We ran HSE06 with spin–orbit coupling on electrons as charge carriers in Bi1 O4 Y1 (space group P2$_1$/c, No. 14) and found that its Seebeck coefficient (1e+18 cm⁻³ doping, 900 K) is -543 μV/K, its Seebeck coefficient (1e+19 cm⁻³ doping, 900 K) is -347 μV/K, its Seebeck coefficient (1e+20 cm⁻³ doping, 900 K) is -167 μV/K and its Seebeck coefficient (1e+21 cm⁻³ doping, 900 K) is -55 μV/K.
We ran HSE06 with spin–orbit coupling on electrons in YAgOTe (space group P4/nmm) and found that its Seebeck coefficient (1e+18 cm⁻³ doping, 900 K) is -754 μV/K, its Seebeck coefficient (1e+19 cm⁻³ doping, 900 K) is -556 μV/K, its Seebeck coefficient (1e+20 cm⁻³ doping, 900 K) is -363 μV/K and its Seebeck coefficient (1e+21 cm⁻³ doping, 900 K) is -184 μV/K.
We ran HSE06 with spin–orbit coupling on electrons as charge carriers in Ba1 O8 Se2 Zn1 (space group R$\bar{3}$, No. 148) and found that its Seebeck coefficient (1e+18 cm⁻³ doping, 900 K) is -544 μV/K, its Seebeck coefficient (1e+19 cm⁻³ doping, 900 K) is -347 μV/K and its Seebeck coefficient (1e+20 cm⁻³ doping, 900 K) is -164 μV/K.
When electrons in Cu2ZnSnSe4 (space group I-42m) is calculated with r²SCAN with spin–orbit coupling (remark: The undoped crystal's own electrons and holes change the coefficient by 10 μV/K or more up to 10¹⁸ per cm³ at 300 K, up to 10¹⁹ at 600 K and up to 10²⁰ at 900 K, and the second set's often at heavier doping and lower temperature too. Those values hang on the gap, and on giving electrons and holes the same relaxation time. r2SCAN usually makes a gap too narrow. HSE06 gives these bands a gap of 0.57 eV), the Seebeck coefficient (1e+18 cm⁻³ doping, 900 K) is -60 μV/K, the Seebeck coefficient (1e+19 cm⁻³ doping, 900 K) is -81 μV/K and the Seebeck coefficient (1e+20 cm⁻³ doping, 900 K) is -140 μV/K.
We ran r²SCAN with spin–orbit coupling on positive charge carriers (holes) in ordered BaSe$_{0.75}$S$_{0.25}$ (space group R$\bar{3}$m, No. 166) and found that its Seebeck coefficient (1e+18 cm⁻³ doping, 900 K) is 736 μV/K, its Seebeck coefficient (1e+19 cm⁻³ doping, 900 K) is 538 μV/K, its Seebeck coefficient (1e+20 cm⁻³ doping, 900 K) is 342 μV/K and its Seebeck coefficient (1e+21 cm⁻³ doping, 900 K) is 166 μV/K.
We ran r²SCAN with spin–orbit coupling on holes in V2MoO8 (space group Cmm2) (remark: The undoped crystal's own electrons and holes change the coefficient by 10 μV/K or more up to 10¹⁸ per cm³ at 900 K, and the second set's often at heavier doping and lower temperature too. Those values hang on the gap, and on giving electrons and holes the same relaxation time. r2SCAN usually makes a gap too narrow. HSE06 gives these bands a gap of 2.12 eV) and found that its Seebeck coefficient (1e+18 cm⁻³ doping, 900 K) is 563 μV/K, its Seebeck coefficient (1e+19 cm⁻³ doping, 900 K) is 572 μV/K, its Seebeck coefficient (1e+20 cm⁻³ doping, 900 K) is 377 μV/K and its Seebeck coefficient (1e+21 cm⁻³ doping, 900 K) is 183 μV/K.
We ran r²SCAN with spin–orbit coupling on electrons in LaBi5O9 (space group Cm) and found that its Seebeck coefficient (1e+18 cm⁻³ doping, 900 K) is -680 μV/K, its Seebeck coefficient (1e+19 cm⁻³ doping, 900 K) is -483 μV/K, its Seebeck coefficient (1e+20 cm⁻³ doping, 900 K) is -285 μV/K and its Seebeck coefficient (1e+21 cm⁻³ doping, 900 K) is -106 μV/K.
We ran r²SCAN with spin–orbit coupling on electrons as charge carriers in P2 S6 Ti1 (space group Fdd2, No. 43) (remark: The undoped crystal's own electrons and holes change the coefficient by 10 μV/K or more up to 10¹⁸ per cm³ at 900 K, and the second set's often at heavier doping and lower temperature too. Those values hang on the gap, and on giving electrons and holes the same relaxation time. r2SCAN usually makes a gap too narrow. HSE06 gives these bands a gap of 2.38 eV) and found that its Seebeck coefficient (1e+18 cm⁻³ doping, 900 K) is -777 μV/K, its Seebeck coefficient (1e+19 cm⁻³ doping, 900 K) is -592 μV/K, its Seebeck coefficient (1e+20 cm⁻³ doping, 900 K) is -394 μV/K and its Seebeck coefficient (1e+21 cm⁻³ doping, 900 K) is -193 μV/K.